Calculated properties

According to r²SCAN, the yttrium titanium phosphide Y5TiP6 [#12] has a resistivity times mean free path along worst axis of 36.9 ×10⁻¹⁶ Ω m². At the r²SCAN level, the strontium hafnium fluoride SrHf2F11 [#72] shows a resistivity times mean free path along worst axis of 151 ×10⁻¹⁶ Ω m² and a spin polarisation of current of -100 %. At the r²SCAN level, the Mg-Cu compound Mg7Cu [#187] shows a resistivity times mean free path along worst axis of 13.5 ×10⁻¹⁶ Ω m². According to r²SCAN, Ag5In2O6 [P-31m] has a resistivity times mean free path along worst axis of 32.5 ×10⁻¹⁶ Ω m².